| Compound | Space group | Theory | Remark | Result |
|---|---|---|---|---|
| AlRuO₄ | No. 14 | HSE06 | - | clamped-ion dielectric permittivity ε(∞) 7.52; index of refraction (n) 2.74; birefringence 0.325; sub-bandgap reflectance 0.217; electronic contribution to the polarizability 9.61 Å³ per formula unit |
| CaGe(PO₄)₂ | No. 15 | HSE06 | - | clamped-ion dielectric permittivity ε(∞) 2.77; index of refraction (n) 1.67; birefringence 0.021; sub-bandgap reflectance 0.062; electronic contribution to the polarizability 12.3 Å³ per formula unit |
| HfSnGe₂O₇ | No. 5 | r2SCAN | has imaginary modes | clamped-ion dielectric permittivity ε(∞) 4.14; index of refraction (n) 2.03; birefringence 0.085; sub-bandgap reflectance 0.116; electronic contribution to the polarizability 18.2 Å³ per formula unit; maximum polar-mode LO frequency ωLO 909 1/cm |
| Zn₂FeTa₂O₈ | No. 15 | r2SCAN+U and HSE06 | - | clamped-ion dielectric permittivity ε(∞) 4.24; phonon contribution to the static permittivity 13.2; index of refraction (n) 2.06; birefringence 0.074; sub-bandgap reflectance 0.120; electronic contribution to the polarizability 18.3 Å³ per formula unit |